First-principles data

formula & symmetry & functional & result \\
\hline
ordered Ge$_{0.5}$Si$_{0.5}$O$_{2}$ & No. 20 & optB88-vdW & unit cell volume (24 atoms) 318.8 Å³; volume per atom 13.28 Å³ \\
sylvanite AgAuTe$_{4}$ & - & AM05 & unit cell volume 327.5 Å³; number of formula units Z 2; volume per atom 27.29 Å³ \\
HfGeO$_{4}$ & No. 88 & revPBE & unit cell volume 259.9 Å³; number of atoms in the cell 24; volume per atom 10.83 Å³ \\
GeSe & No. 166 & r²SCAN+rVV10 & unit cell volume (hexagonal axes, Z = 12) 593.8 Å³ \\
SrCaBa$_{2}$Zr$_{4}$O$_{12}$ & No. 139 & MACE-MPA-0 (machine-learned potential) & unit cell volume (40 atoms) 599.9 Å³ \\
Y$_{4}$PdSe$_{3}$ & No. 65 & DFT-r2SCAN & unit cell volume (Z = 2) 388.0 Å³ \\
NaBaBi & No. 194 & r²SCAN+rVV10 & unit cell volume (6 atoms) 215.9 Å³ \\
SrLa6Al2ThN6 & Amm2 & DFT-r2SCAN & unit cell volume (32 atoms) 668.8 Å³; volume per atom 20.90 Å³ \\
rock-salt NbC & - & DFT-PBEsol & unit cell volume (8 atoms) 88.11 Å³ \\
Mg$_{10}$TlGa & No. 5 & DFT-PBE & unit cell volume (Z = 2) 539.1 Å³ \\
In$_{2}$GaP$_{2}$As & No. 5 & r²SCANh & unit cell volume 586.9 Å³; number of atoms in the cell 24 \\
BaMg$_{30}$CoO$_{32}$ & No. 123 & r²SCAN+U & unit cell volume 624.6 Å³; number of formula units Z 1 \\